Calculated properties

Li<sub>4</sub>MoO<sub>5</sub> in I4 was studied in r2SCAN+U, harmonic, where its vibrational zero-point energy at the r2SCAN+U level equals 72.9 meV per atom, its S<sub>vib</sub> (298 K, r2SCAN+U) equals 159 J/(mol K) and its harmonic volumetric heat capacity at 298 K (r2SCAN+U) equals 3.45 MJ/(m³·K).